DFT results

| compound | space group | method | result |
|---|---|---|---|
| monoclinic B2NAs | Cm | LDA | unit cell volume (8 atoms) 83.10 Å³; volume per atom 10.39 Å³ |
| trigonal ScAlN2 | P3m1 | PET-OMat-S (machine-learned potential) | volume of the unit cell 100.7 Å³; number of formula units Z 2 |
| rhombohedral Sb2Se3 | R-3m | LDA | volume of the conventional unit cell (hexagonal axes) 379.1 Å³; number of atoms in the cell 15 |
| PaAs | Fm-3m | r2SCAN+rVV10 | unit-cell volume (Z = 4) 191.3 Å³; volume per atom 23.91 Å³ |